Calculated properties

Within PBEsol, CaTa₂O₆ (calcium metatantalate) (C2/m) (remark: without LO-TO splitting) is found to have a highest optical phonon frequency at Γ of 846 cm⁻¹. CuCN (copper cyanide) (P6mm) (+1.2% equibiaxial strain in (112̄0)) was studied in r2SCAN, where its volume per atom equals 16 Å^3/atom. Within r²SCAN with HSE06 band edges, F at the O position in BaSbO₂Cl (Cmcm) (remark: further charges may be stable) is found to have a (+/-) thermodynamic transition level above the valence band edge of 2.72 eV and a (+/-) thermodynamic transition level below the conduction band edge of 1.26 eV. Within HSE06, Mg(NH₃)₂Cl₂ (diamminemagnesium chloride) (Imma) is found to have a theoretical bandgap of 6.4 eV. LaAg₂BiO₂Se₂ (P4mm) was studied in r2SCAN, where its theoretical SOC-corrected minimum direct gap equals 0.61 eV. beta-copper tetraiodomercurate (I4̄2m) was studied in HSE06 (remark: without LO-TO splitting), where its highest optical phonon frequency at Γ equals 127 cm⁻¹. LaPdGa₃ (Cmcm) was studied in r2SCAN, where its density of states at the Fermi energy equals 0.42 per eV per atom. Within HSE06, Mg at the Lu position in Na₂LuMoO₄(PO₄) (Ibca) (remark: further charges may be stable) is found to have a (0/-) thermodynamic transition level above the valence band edge of 1.05 eV and a (0/-) thermodynamic transition level below the conduction band edge of 4.66 eV. Within r²SCAN+rVV10, an Al(110)/Mo₃Si(110) junction is found to have a work of separation of 4.46 J/m2, a shortest nearest-neighbor distance across the interface of 2.55 Å and a contact potential Vc of 0.350 eV. Ca4BiSb3O14 (C2/m) was studied in r2SCAN, where its formation energy from the elements equals -2.3 eV/atom. FrNdSe₂ (R3̄m) was studied in r²SCAN+rVV10 shifted to the HSE06 gap, where its n∞ equals 2.31, its high-frequency dielectric constant ε∞ equals 5.33, its real refractive index (589 nm) equals 2.47, its long-wavelength birefringence equals 0.069, its Δn at 589 nm equals 0.093 and its reciprocal dispersive power equals 9.4. Within HSE06, the N–Si complex (Nᵢ–Si_Al) in AlN (aluminium nitride) (remark: the host may rearrange around Si_Al–N_i(-2)) is found to have an Eb (energy cost of separating the pair) for Si_Al[+] + Nᵢ[3-] ⇌ (Si_Al–Nᵢ)[2-] of 2.01 eV.